We ran r²SCAN on SnPt₂Li (space group Fm-3m) and found that its magnetic moment is 0.00 μB/formula unit. When BeCa₁₇Sr₉O₂₇ (space group R3m) is calculated with r²SCAN, the magnetic moment per formula unit is 0.00 μB. When NiCo (space group C2/m) is calculated with vdW-DF-cx, the magnetic moment per formula unit is 2.3 μB. We ran PBE+U on Sn₂MnLiF₁₁ (space group C2/m) (remark: another spin order may be lower) and found that its total magnetic moment per formula unit is 5.00 μB. We ran r²SCAN on C15 TaCo2 (space group Fd-3m) and found that its total magnetic moment per formula unit is 3.13 μB. When Cs2AgF (space group R-3m) is calculated with r²SCAN, the magnetic moment is 0.00 μB/formula unit. When Cr₂VTi₃N₂ (space group P-3m1) is calculated with GGA-PBEsol (remark: another spin order may be lower), the total magnetic moment is 1.11 μB per formula unit. When Mn₃O₆H (space group Pnma) is calculated with r²SCAN, the total spin moment per formula unit is 0.00 μB. We ran HSE on BAs₃O₆ (space group P-1) and found that its magnetic moment per formula unit is 0.00 μB. We ran r2SCAN+rVV10 on chalcopyrite SnMgSb₂ and found that its net magnetic moment per f.u. is 0.00 Bohr magnetons. When LiMg2InS4 (space group Pmn21) is calculated with r2SCAN+rVV10, the magnetic moment is 0.00 μB per formula unit. When CuPd₂Ta (space group I4/mmm) is calculated with r²SCAN, the total spin moment per formula unit is 0.00 μB.